Simulation summary

[DFT-r2SCAN] trigonal S1 Zn1 (space group P3m1): nearest neighbours (Zn–S) = 2.33 Å
[DFT-r2SCAN] cubic Co2 Mn1 Se4 (space group Fd-3m): nearest neighbours (Co–Se) = 2.40 Å, nearest neighbours (Mn–Se) = 2.47 Å